First-principles data

[r2SCAN+U] Sr4CoIr3O12 [P-1]: shear elastic modulus = 63.8 GPa, E = 170 GPa, Poisson's ratio = 0.33, ρ = 7.97 g/cm3, bulk modulus B = 166 GPa
[r2SCAN meta-GGA] YPdSb [P63mc]: per-atom electron population of the occupied Y(4d) states = 2.1, occupied Y 4d band centre relative to EF = -3.21 eV, per-atom electron population of the occupied Pd(4d) states = 9.4, occupied Pd 4d band centre relative to EF = -3.83 eV, per-atom electron population of the occupied Sb(5s) states = 1.5, occupied Sb 5s band centre relative to EF = -10.58 eV
[HSE06 + SOC] Ag3SiF7 [Cm], hole transport (remark: The holes are so heavy that they may hop rather than move in bands, which the calculation assumes): S (900 K, doping 1e+18 cm⁻³) = 834 μV/K, S (900 K, doping 1e+19 cm⁻³) = 636 μV/K, S (900 K, doping 1e+20 cm⁻³) = 437 μV/K, S (900 K, doping 1e+21 cm⁻³) = 239 μV/K
[r2SCAN+U] NiFeGaO4 [P4122]: shear elastic modulus = 85.1 GPa, E = 224 GPa, Poisson's ratio = 0.32, ρ = 5.71 g/cm3, bulk modulus B = 205 GPa, universal anisotropy index A^U = 0.21